{"compound": "B2NP", "space_group": "P-4m2", "system": "-1% biaxial strain in the (001) plane", "method": "GFN1-xTB (tight binding)", "volume per atom [Å3/atom]": 8.6}
{"compound": "LiFe3O4", "space_group": "C2/m", "method": "r2SCAN+U", "volume per atom [Å3/atom]": 9.8}